GaTi2N MAX phase
functional: revPBE+D3
volume of the unit cell (Z = 2): 99.28 Å³

Ag5Ti3 (Amm2)
functional: WC
volume of the unit cell (16 atoms): 265.9 Å³

germanium ditelluride (Pbcn)
functional: DFT (LDA)
volume of the unit cell (Z = 4): 346.8 Å³
volume per atom: 28.90 Å³

ScLu3C2F4 (Cm)
functional: DFT (r2SCAN)
remark: doubtful: two programs disagree under PBEsol
volume of the unit cell (Z = 2): 296.0 Å³

Ir5Rh4Cr4 (I4/m)
functional: DFT (r2SCAN)
volume of the unit cell (Z = 2): 356.2 Å³
volume per atom: 13.70 Å³

Fe2Ca7O10 (R-3m)
functional: DFT (r2SCAN)
volume of the unit cell (hexagonal axes, Z = 3): 755.2 Å³

copper(I) sulfide (Pn-3m)
functional: hybrid DFT (HSE06)
volume of the unit cell: 123.0 Å³
number of formula units Z: 2

YHF2 (P4/mmm)
functional: SevenNet-0 (machine-learned potential)
volume of the unit cell: 83.90 Å³
number of formula units Z: 1

MnFe (R-3m)
functional: MEAM (force field)
remark: not the ground state
volume of the unit cell (hexagonal axes): 72.55 Å³
number of atoms in the cell: 6

LiRbTe (P4/nmm)
functional: DFT (r2SCAN)
volume of the unit cell (6 atoms): 195.5 Å³

Mo6Nb5Hf (P-3m1)
functional: DFT (PBEsol)
volume of the unit cell (Z = 1): 197.8 Å³

ZnHgCdTe3 (P3m1)
functional: DFT (PBE)
volume of the unit cell (6 atoms): 204.8 Å³
volume per atom: 34.13 Å³

antimony trisulfide (Cm)
functional: HSE06+D3
volume of the unit cell: 254.7 Å³
number of formula units Z: 2
volume per atom: 25.47 Å³

MgPbZn4Te6 (P3m1)
functional: DFT (PBEsol)
volume of the unit cell (12 atoms): 372.8 Å³

SrPt2O6 (P-31m)
functional: TM
volume of the unit cell (9 atoms): 127.3 Å³
volume per atom: 14.14 Å³

SnPdGd (P-62m)
functional: HISS
volume of the unit cell (Z = 3): 197.9 Å³

Tl5Au11NiGeAs4P8 (Pm)
functional: DFT (LDA)
volume of the unit cell (30 atoms): 611.7 Å³

ZrSnTe4 (P3m1)
functional: PBE+D3(BJ)
volume of the unit cell (Z = 1): 181.7 Å³

Sr3Ca3Ag4Zn2 (C2/m)
functional: r2SCAN+D3(BJ)
volume of the unit cell: 632.9 Å³
number of formula units Z: 2

orthorhombic MgSiN2 (Pna21)
functional: PET-OMAD-S (machine-learned potential)
volume of the unit cell: 170.8 Å³
number of atoms in the cell: 16
volume per atom: 10.67 Å³

TaNiSi3 (Cmmm)
functional: hybrid DFT (HSE06)
volume of the unit cell (20 atoms): 280.4 Å³

BaCuCl3 (Cmcm)
functional: r2SCAN+rVV10
volume of the unit cell (Z = 4): 502.8 Å³
volume per atom: 25.14 Å³

cesium hydrosulfide (I4/m)
functional: r2SCAN+rVV10
volume of the unit cell (24 atoms): 604.6 Å³

Ba3SSe2 (P-3m1)
functional: PET-OMAD-S (machine-learned potential)
volume of the unit cell (Z = 1): 204.8 Å³

SrSe2 (C2/c)
functional: PET-OMAD-S (machine-learned potential)
volume of the unit cell: 334.8 Å³
number of atoms in the cell: 12

Mn2ErGe2 (I4/mmm)
functional: DFT (r2SCAN)
volume of the unit cell (10 atoms): 177.4 Å³

phenacite-type germanium nitride
functional: DFT (PBEsol)
volume of the unit cell: 173.4 Å³
number of atoms in the cell: 14

NbZr2CN2 (Imm2)
functional: DFT (PBEsol)
volume of the unit cell: 139.4 Å³
number of atoms in the cell: 12

Zn2SSe (P3m1)
functional: PET-OMat-S+D3(BJ) (machine-learned potential)
volume of the unit cell: 252.3 Å³
number of formula units Z: 3

Al7InN5P3 (Pm)
functional: TM
volume of the unit cell: 226.6 Å³
number of atoms in the cell: 16

CrBrI2 (Ama2)
functional: optPBE-vdW
remark: not the ground state
volume of the unit cell: 556.8 Å³
number of atoms in the cell: 16

Cd3Mg3SeTe5 (Cm)
functional: DFT (LDA)
volume of the unit cell: 772.8 Å³
number of formula units Z: 2
volume per atom: 32.20 Å³